Simulation summary

Q: What does DFT-r2SCAN give for a (110) film of TaPd2Zn (about 8 Å thick, with Co for the outermost Pd)?
A: The density of states within about 0.2 eV of the Fermi level is 0.552 states/eV per atom, the spin polarisation near the Fermi level is 8.65 % and the largest spin moment on one atom is 1.614 μB.